DFT results

HSE06 + spin-orbit coupling run on Ba₂Ag₂TeSF₂ (P4mm), electron carriers finished: Seebeck coefficient at 900 K and a carrier concentration of 1e+18 cm⁻³ = -507 μV K⁻¹, Seebeck coefficient at 900 K and a carrier concentration of 1e+19 cm⁻³ = -311 μV K⁻¹, Seebeck coefficient at 900 K and a carrier concentration of 1e+20 cm⁻³ = -136 μV K⁻¹
DFT (r2SCAN) run on HfTi₂Se (Cmcm) finished: 44 component of the elastic stiffness tensor in Voigt notation = 78.3 GPa, 55 component of the elastic stiffness tensor in Voigt notation = 87.3 GPa, 66 component of the elastic stiffness tensor in Voigt notation = 84.4 GPa